DFT results

PBE0 gives an oxygen vacancy defect paired with the hydrogen interstitial in α-quartz GeO2 (P3121, No. 152) (remark: v_O–H_i(+3) may not be converged) an E(+3/+1) - E_VBM of 2.38 eV.
r2SCAN with HSE06 band edges predicts that Ta vacancy in monoclinic LaTaO4 (P21/c) (remark: further charges may be stable) has an E(0/-1) - E_VBM of 1.74 eV, an E_CBM - E(0/-1) of 3.29 eV, an E(-1/-3) - E_VBM of 2.11 eV, an E_CBM - E(-1/-3) of 2.91 eV, an E(-3/-5) - E_VBM of 2.23 eV and an E_CBM - E(-3/-5) of 2.79 eV.
r2SCAN with HSE06 band edges predicts that an antimony self-interstitial in Li3SbO4 (P2/c, No. 13) (remark: further charges may be stable) has an E(+5/+3) - E_VBM of 2.10 eV and an E_CBM - E(+5/+3) of 3.05 eV.
r2SCAN with HSE06 band edges predicts that a strontium vacancy defect in double perovskite Sr2YSbO6 has an E(+4/+1) - E_VBM of 0.09 eV, an E_CBM - E(+4/+1) of 5.68 eV, an E(-1/-2) - E_VBM of 1.48 eV and an E_CBM - E(-1/-2) of 4.29 eV.
DFT-r2SCAN predicts that beryllium on the gallium site paired with an arsenic vacancy defect in cubic GaAs has an E(+2/0) - E_VBM of 0.08 eV.
DFT-HSE06 predicts that bromine on the tellurium site in TiGeTe6 (C2/m, No. 12) (crystallographic site 4i, (x, y, z) = (0.35, 0, 0.98)) has an E(+1/0) - E_VBM of 0.56 eV and an E_CBM - E(+1/0) of 0.00 eV.
r2SCAN with HSE06 band edges gives strontium on the hafnium site in monoclinic HfO2 (P21/c, No. 14) (remark: further charges may be stable) an E(-1/-2) - E_VBM of 1.39 eV and an E_CBM - E(-1/-2) of 4.29 eV.
DFT-HSE06 gives lithium on the strontium site in SrZn2Sb2 (P-3m1, No. 164) an E(0/-1) - E_VBM of 0.01 eV and an E_CBM - E(0/-1) of 0.36 eV.
DFT-HSE06 gives a beryllium divacancy in wurtzite BeO (P63mc, No. 186) (remark: v_Be–v_Be(+2) can rearrange into a lower defect; v_Be–v_Be(+1) can rearrange into a lower defect; the host may rearrange around v_Be–v_Be(+1); v_Be–v_Be can rearrange into a lower defect) an E(+2/+1) - E_VBM of 0.17 eV and an E_CBM - E(+2/+1) of 9.40 eV.
r2SCAN with HSE06 band edges predicts that N on Se's site in Tb3CuSiSe7 (P63) (site 6c at 0.1 0.58 0.74) (remark: further charges may be stable; 4f levels left out) has an E(0/-1) - E_VBM of 0.35 eV and an E_CBM - E(0/-1) of 2.00 eV.
DD-RSH-CAM predicts that Ca on Na's site in antifluorite Na2Se (Fm-3m) has an E(+1/0) - E_VBM of 4.21 eV and an E_CBM - E(+1/0) of 0.09 eV.
DFT-HSE06 predicts that a fluorine vacancy defect in CaSn2F6 (P-1, No. 2) (crystallographic site 2i, (x, y, z) = (0.14, 0.92, 0.4)) has an E(+1/0) - E_VBM of 3.08 eV, an E_CBM - E(+1/0) of 1.22 eV, an E(0/-1) - E_VBM of 3.44 eV and an E_CBM - E(0/-1) of 0.86 eV.
r2SCAN with HSE06 band edges predicts that a sulfur antisite on the antimony site in RhSbS3 (Pnma, No. 62) has an E(+1/-1) - E_VBM of 0.26 eV and an E_CBM - E(+1/-1) of 0.99 eV.
DD-RSH-CAM predicts that oxygen on the chlorine site in AcCl3 (P63/m, No. 176) has an E(+2/+1) - E_VBM of 0.99 eV, an E_CBM - E(+2/+1) of 6.96 eV, an E(+1/0) - E_VBM of 2.41 eV, an E_CBM - E(+1/0) of 5.55 eV, an E(0/-1) - E_VBM of 3.11 eV and an E_CBM - E(0/-1) of 4.85 eV.
r2SCAN with HSE06 band edges predicts that fluorine on the oxygen site in TbBi2O4Br (P4/mmm, No. 123) (remark: 4f levels left out) has an E(+1/0) - E_VBM of 2.27 eV and an E_CBM - E(+1/0) of 0.01 eV.
DFT-HSE06 gives silicon on the phosphorus site in Li3P7 (P212121, No. 19) (position 4a, x/a = 0.03, y/b = 0.94, z/c = 0.57) (remark: further charges may be stable) an E(0/-1) - E_VBM of 0.39 eV and an E_CBM - E(0/-1) of 2.14 eV.
r2SCAN with HSE06 band edges predicts that tin on the indium site in In6TeO12 (R-3, No. 148) has an E(+1/0) - E_VBM of 2.86 eV and an E_CBM - E(+1/0) of 0.01 eV.
DD-RSH-CAM gives a zinc vacancy defect in ZnAlON (Pmc21, No. 26) an E(+4/+3) - E_VBM of 0.12 eV, an E_CBM - E(+4/+3) of 4.34 eV, an E(0/-1) - E_VBM of 2.42 eV, an E_CBM - E(0/-1) of 2.04 eV, an E(-1/-2) - E_VBM of 2.99 eV and an E_CBM - E(-1/-2) of 1.47 eV.
r2SCAN+rVV10 with HSE06 band edges gives interstitial H in Ga2SbSe4 (P4/nnc) an E(+1/0) - E_VBM of 1.07 eV, an E_CBM - E(+1/0) of 1.41 eV, an E(0/-1) - E_VBM of 1.72 eV and an E_CBM - E(0/-1) of 0.76 eV.
DFT-HSE06 predicts that nitrogen on the oxygen site in Ba2AlNbO6 (Fm-3m, No. 225) has an E(+1/0) - E_VBM of 1.39 eV, an E_CBM - E(+1/0) of 3.10 eV, an E(0/-1) - E_VBM of 1.56 eV and an E_CBM - E(0/-1) of 2.93 eV.
DFT-HSE06 predicts that carbon on the nitrogen site in Tb3ONSe2 (C2/m, No. 12) (remark: 4f levels left out) has an E(0/-1) - E_VBM of 1.54 eV and an E_CBM - E(0/-1) of 1.39 eV.
DFT-HSE06 predicts that a bismuth self-interstitial in Bi3InO6 (R-3, No. 148) has an E(+5/+3) - E_VBM of 0.94 eV, an E_CBM - E(+5/+3) of 2.44 eV, an E(+3/+1) - E_VBM of 1.98 eV and an E_CBM - E(+3/+1) of 1.40 eV.
r2SCAN with HSE06 band edges predicts that an aluminum self-interstitial in yttrium aluminium monoclinic (Y4Al2O9) (remark: further charges may be stable) has an E(+3/+1) - E_VBM of 4.68 eV, an E_CBM - E(+3/+1) of 1.45 eV, an E(+1/0) - E_VBM of 5.49 eV, an E_CBM - E(+1/0) of 0.64 eV, an E(0/-3) - E_VBM of 5.63 eV and an E_CBM - E(0/-3) of 0.49 eV.
r2SCAN with HSE06 band edges predicts that nitrogen on the oxygen site in Al4SnO7 (Pmn21, No. 31) (Wyckoff position 4b at (0.22, 0.36, 0.17)) (remark: further charges may be stable) has an E(0/-1) - E_VBM of 2.10 eV and an E_CBM - E(0/-1) of 2.57 eV.